Within r²SCAN+rVV10, Ca$_{2}$Cd$_{2}$Sb$_{3}$ in C2/m is found to have a volume of 28.5 Å³/atom.
Within r²SCAN, CuGd$_{2}$RbS$_{4}$ in Cmcm (at 600 K) is found to have a lattice thermal conductivity of 1.5 W/(m K), an isotopically pure lattice thermal conductivity of 1.5 W/(m K), a lattice thermal conductivity in 100 nm grains of 1.2 W/(m K), a lattice thermal diffusivity of 0.87 mm²/s, an isochoric heat capacity of 1.70 MJ/(m³ K) and a heat capacity weighted anharmonic linewidth percent of frequency of 4.6.
Within PBEsol+SOC, FeCo2Ga in Fm-3m (at 4.5 GPa) is found to have a density of states within about 0.2 eV of the Fermi level of 0.321 states/eV per atom, a largest spin moment on one atom of 2.713 μB and a largest orbital moment on one atom, in size of 0.051 μB.
Within r²SCAN, La3Pd2Al9 in Immm is found to have an interband ε2 (0.5 eV) of 46, an interband ε2 (0.75 eV) of 38, an interband ε2 (1 eV) of 37, an interband ε2 (1.25 eV) of 35, an interband ε2 (1.5 eV) of 30 and an interband ε2 (2 eV) of 29.
Within r²SCAN, Ba$_{3}$Cu$_{2}$Ge$_{4}$ in C2/m (remark: metallic, and in good metals electrons carry most of the heat) is found to have a bulk over shear modulus of 1.64, a longitudinal sound speed of 3.99 km/s, a transverse sound speed of 2.31 km/s, a mean sound speed of 2.56 km/s, a Debye temperature of 256 K and a minimum lattice thermal conductivity of 0.54 W/(m K).
LiInSnO4 in Imma was studied in r²SCAN, where its energy above hull equals 29 meV/atom, its cohesive energy equals 4.57 eV/atom, its density equals 5.67 g/cm³ and its formation energy with spin-orbit coupling equals -1.911 eV/atom.
Within HSE06, Pt migration by the interstitial mechanism in ZrO2 (monoclinic, charge +2) (remark: this method missed its lab check) is found to have a migration barrier (along [1 0 1]) of 3.76 eV.
PaMnKO5 in C2/c was studied in HSE06, where its calculated band gap equals 2.11 eV.
Within r²SCAN with HSE06 band edges, F$_\text{O}$ in AlGeO$_{3}$ in P$\bar{3}$1m (remark: further charges may be stable) is found to have an emission width at 300 K (hole capture at charge -1) of 0.67 eV.
Within r²SCAN, pyrochlore Dy$_{2}$O$_{7}$Tc$_{2}$ is found to have a rms displacement along one axis at 298 K (Dy) of 0.074 Å, a rms displacement along one axis at 298 K (Tc) of 0.053 Å and a rms displacement along one axis at 298 K (O) of 0.074 Å.
A neutral Cu interstitial in α-quartz SiO2 in P3121 (27-atom cell) was studied in PBEsol, where its net spin moment of the cell equals 1 μB and its largest spin moment on one atom equals 0.238 μB.
AgAuBiSe$_{3}$ in P2$_{1}$/m was studied in r²SCAN+rVV10, where its colour CIELAB (L*) equals 71, its colour CIELAB (a*) equals -2, its colour CIELAB (b*) equals -8 and its colour CIELAB (C*) equals 8.